DFT results

Task: estimate the r2SCAN result for orthorhombic Ti6AgIn5 (No. 65).
Answer: electronic DOS at the Fermi energy 0.27 per eV per atom

Task: estimate the r2SCAN result for BaRuAsF (P4/nmm).
Answer: electronic DOS at the Fermi energy 0.17 per eV per atom